Calculations on cubic FeAl$_{12}$ [Im-3, cubic] with r2SCAN yield a C11 of 180 GPa, a C12 of 44.2 GPa and a C44 of 68.2 GPa.
With HSE06, we obtain for tetragonal Cs$_2$CaH$_2$F$_2$ [I4/mmm, tetragonal] (at 2 GPa) an atomic volume of 21 Å3/atom.
Calculations on hexagonal Li$_{10}$N$_3$Br [P-6m2, hexagonal] with r2SCAN yield a highest frozen-ion linear electro-optic coefficient of 0.15 pm/V.
Calculations on orthorhombic Ba$_2$La$_2$O$_5$ [Cmce, orthorhombic] with HSE06 yield a computed minimum direct band gap of 4.67 eV, a computed SOC-corrected band gap of 4.58 eV, a density of 6.75 g/cc and an E$_{hull}$ (compound itself excluded from the hull) of 54 meV/atom.
With r2SCAN with spin–orbit coupling, we obtain for VFe5Pt6 [Cmmm] a spin magnetisation of 1.08 T.
With HSE06, we obtain for monoclinic C$_7$H$_3$F$_3$O$_2$ [P2$_1$/c, monoclinic] a computed minimum direct band gap of 4.52 eV and a computed SOC-corrected band gap of 4.47 eV.
Calculations on Cd$_{\mathrm{In}}$–Cd$_{\mathrm{In}}$ in zinc-blende InP with HSE06 yield an E$_b$ (energy released on pairing) for (Cd$_{\mathrm{In}}$–Cd$_{\mathrm{In}}$)′ from Cd$_{\mathrm{In}}$′ + Cd$_{\mathrm{In}}$′ + h⁺ of 0.05 eV and an E$_b$ (energy released on pairing) for (Cd$_{\mathrm{In}}$–Cd$_{\mathrm{In}}$)′′ from Cd$_{\mathrm{In}}$′ + Cd$_{\mathrm{In}}$′ of -0.30 eV.
Calculations on tetragonal NbFeIr$_2$ [P4/mmm, tetragonal] with PBEsol yield a lowest zone-centre optic mode frequency (negative when imaginary) of 120.3 cm⁻¹.